First-principles data

| Formula | Space group | Method | Remark | Result |
|---|---|---|---|---|
| 1T-LiTiS$_{2}$ | - | r²SCAN+rVV10 | the magnetic order is undecided | magnetic moment per formula unit 0.83 μB |
| Pd5ZnS | P4/mmm | r2SCAN | - | magnetic moment 0.00 μB per formula unit |
| Ca1 Fe1 O1 S1 | Cmc2$_{1}$ | LDA | - | net moment 0.00 μB/formula unit |
| Cu2 Na1 O4 Y1 | P4/mmm | HSE06 | - | magnetic moment per formula unit 0.00 μB |
| Ba3 Ge2 In3 O14 Ta1 | P3 | HSE06 | - | magnetic moment per formula unit 0.00 μB |
| ZnPtW2S8 | P42/mcm | HSE06+D3 | - | magnetic moment per formula unit 0.00 μB |
| P4 Pt2 Zr3 | P-3m1 | r2SCAN | - | net magnetic moment 0.00 μB/formula unit |
| Ga1 O2 Si1 | R-3m | r2SCAN | - | magnetic moment 0.00 μB/formula unit |
| Ge1 Mg2 O6 Pd1 | R3 | r²SCAN+rVV10 | - | net magnetic moment 0.00 μB per formula unit |
| Al1 Tc3 Y2 | R-3m | r2SCAN | - | net magnetic moment 0.00 μB per formula unit |
| I1 O6 Sb1 | R-3 | r²SCAN+rVV10 | - | magnetic moment 0.00 μB per formula unit |
| Al5 Ti1 | P6$_{3}$22 | r2SCAN | - | total spin moment 1.38 μB per formula unit |